DFT results

MgSiO3 (magnesium metasilicate) (No. 60) / r²SCAN / constant-volume heat capacity at 50 K: 6.0 J/(mol K) / constant-volume heat capacity at 100 K: 24.5 J/(mol K) / constant-volume heat capacity at 200 K: 59.5 J/(mol K) / constant-volume heat capacity at 298 K: 80.5 J/(mol K) / constant-volume heat capacity at 600 K: 108.5 J/(mol K) / constant-volume heat capacity at 1000 K: 118.0 J/(mol K) [experiment: MgSiO3 (I): heat capacity = 81.927 J/(mol K) (single crystal, 298.15 K)]
HfFe2Si2 (Pbcm) / r²SCAN / constant-volume heat capacity at 50 K: 18.5 J/(mol K) / constant-volume heat capacity at 100 K: 55.0 J/(mol K) / constant-volume heat capacity at 200 K: 95.0 J/(mol K) / constant-volume heat capacity at 298 K: 109.5 J/(mol K) / constant-volume heat capacity at 600 K: 120.5 J/(mol K) / constant-volume heat capacity at 1000 K: 123.0 J/(mol K)
ordered In0.75Al0.25As (No. 215) / r²SCAN+rVV10 / constant-volume heat capacity at 50 K: 16.2 J/(mol K) / constant-volume heat capacity at 100 K: 31.2 J/(mol K) / constant-volume heat capacity at 200 K: 43.2 J/(mol K) / constant-volume heat capacity at 298 K: 46.6 J/(mol K) / constant-volume heat capacity at 600 K: 49.0 J/(mol K) / constant-volume heat capacity at 1000 K: 49.6 J/(mol K)
Li2CdGeS4 (No. 31) / r²SCAN / constant-volume heat capacity at 50 K: 43.2 J/(mol K) / constant-volume heat capacity at 100 K: 90.4 J/(mol K) / constant-volume heat capacity at 200 K: 150.4 J/(mol K) / constant-volume heat capacity at 298 K: 174.4 J/(mol K) / constant-volume heat capacity at 600 K: 192.8 J/(mol K) / constant-volume heat capacity at 1000 K: 196.8 J/(mol K)
YAgSeS (No. 35) / r²SCAN / constant-volume heat capacity at 50 K: 38.8 J/(mol K) / constant-volume heat capacity at 100 K: 70.4 J/(mol K) / constant-volume heat capacity at 200 K: 90.0 J/(mol K) / constant-volume heat capacity at 298 K: 95.2 J/(mol K) / constant-volume heat capacity at 600 K: 98.4 J/(mol K) / constant-volume heat capacity at 1000 K: 99.2 J/(mol K)
La5Ta2O12 (No. 12) / r²SCAN / constant-volume heat capacity at 50 K: 72 J/(mol K) / constant-volume heat capacity at 100 K: 182 J/(mol K) / constant-volume heat capacity at 200 K: 325 J/(mol K) / constant-volume heat capacity at 298 K: 390 J/(mol K) / constant-volume heat capacity at 600 K: 450 J/(mol K) / constant-volume heat capacity at 1000 K: 466 J/(mol K)
TlF3 (thallium(III) fluoride) (No. 62) / r²SCAN / constant-volume heat capacity at 50 K: 21.2 J/(mol K) / constant-volume heat capacity at 100 K: 48.0 J/(mol K) / constant-volume heat capacity at 200 K: 77.2 J/(mol K) / constant-volume heat capacity at 298 K: 88.0 J/(mol K) / constant-volume heat capacity at 600 K: 96.4 J/(mol K) / constant-volume heat capacity at 1000 K: 98.4 J/(mol K)
BaAg2MnS4 (No. 23) / r²SCAN / constant-volume heat capacity at 50 K: 81.6 J/(mol K) / constant-volume heat capacity at 100 K: 135.2 J/(mol K) / constant-volume heat capacity at 200 K: 176.0 J/(mol K) / constant-volume heat capacity at 298 K: 188.0 J/(mol K) / constant-volume heat capacity at 600 K: 196.8 J/(mol K) / constant-volume heat capacity at 1000 K: 198.4 J/(mol K)